Simulation summary

1. I-42d ZnSnAs2(110) on F-43m BeTe(110): r2SCAN+rVV10 W<sub>sep</sub> 1.33 J/m2, min. cross-interface atomic distance 2.21 Å, dipole-induced energy shift at the interface 0.05 eV
2. Y<sub>2</sub>Co<sub>2</sub>Cu in Immm, orthorhombic: r2SCAN average volume per atom 18.0 A^3/atom
3. YMoN<sub>3</sub> in Pmc2<sub>1</sub>, orthorhombic: PET-OMat-S+D3(BJ) (machine-learned potential) average volume per atom 12.8 A^3/atom
4. CoFe in P-3m1, trigonal: EAM (force field) Voigt–Reuss–Hill shear modulus 68.55 GPa, isotropic Young's modulus in the Voigt–Reuss–Hill (VRH) scheme 183.4 GPa, second-order elastic constant C<sub>11</sub> 326.7 GPa, second-order elastic constant C<sub>12</sub> 137.4 GPa, second-order elastic constant C<sub>13</sub> 101.0 GPa, second-order elastic constant C<sub>33</sub> 360.8 GPa
5. Zr<sub>2</sub>Fe<sub>3</sub>Cu in P6<sub>3</sub>/mmc, hexagonal: r2SCAN spectral extent of optical hyperbolicity 0.00 eV, average interband dielectric loss factor ε″ over the 800–2500 nm band 57
6. Ba<sub>2</sub>CaS<sub>3</sub> in Immm, orthorhombic, (100) surface, 6.4 Å thick film: N12-SX computed band-gap energy 2.10 eV
7. YWN3 in Ama2: r2SCAN B/G 1.98, longitudinal wave velocity 5.62 km/s, v<sub>t</sub> 3.08 km/s, average sound velocity 3.44 km/s, T<sub>Debye</sub> 417 K, amorphous limit of the lattice thermal conductivity 1.1 W/(m·K)
8. Ta<sub>2</sub>Ga<sub>3</sub>Al in C2/m, monoclinic: r2SCAN unscreened Drude plasma frequency ħω_p 3.39 eV, minimum unscreened plasma energy over polarizations 1.99 eV, lowest plasmon energy 17.36 eV, solar energy absorption of an opaque layer 43 %, luminous transmittance of a 10 nm thick film 18 %, spectral extent of optical hyperbolicity 0.00 eV
9. YSc<sub>2</sub>Rh<sub>4</sub>Al in P4/mmm, tetragonal: r2SCAN bulk modulus 151 GPa
10. amorphous MgAl2O4, Hf on Al's site, mean over sites: HSE06 (remark: this method failed its lab check; a learned potential made the glass) (+/0) CTL above the VBM 4.98 eV, (+/0) CTL below the CBM 0.19 eV, (0/-) CTL above the VBM 4.78 eV, (0/-) CTL below the CBM 0.40 eV, (+/-) CTL above the VBM 4.88 eV, (+/-) CTL below the CBM 0.30 eV
11. ZnAlGaSe2STe in P1: optB88-vdW direction-averaged hole mass m<sub>h</sub> (harmonic mean) 0.313 m_0
12. La<sub>5</sub>Ga<sub>2</sub>Ge in I4/mcm, tetragonal: r2SCAN mean Bader charge on lanthanum atoms 1.03 e, mean Bader charge on gallium atoms -1.59 e, mean Bader charge on germanium atoms -1.96 e
13. Y<sub>5</sub>ScIr<sub>6</sub> in Cmmm, orthorhombic: r2SCAN absorption cross section per unit volume of a small sphere in water from 400 to 700 nm 25 μm²/μm³, absorption cross section per unit volume of a small sphere in water from 700 to 1350 nm 4.3 μm²/μm³
14. Rb<sub>2</sub>LiSbS<sub>4</sub> in Fddd, orthorhombic: r2SCAN+rVV10 hole effective mass along the a axis 1.1 m_0, c-axis hole mass m<sub>h</sub>,c 1.5 m_0, hole effective mass along the b axis 5.3 m_0
15. Sr<sub>4</sub>CuFe<sub>3</sub>O<sub>12</sub> in Im-3m, cubic: HSE06 computed E<sub>g</sub> (one spin channel) 0.50 eV
16. BiS<sub>2</sub> in P2<sub>1</sub>, monoclinic, (001) surface, outermost layer Bi, subsurface S, from the bulk band edges: r2SCAN+rVV10 surface electron affinity χ 3.96 eV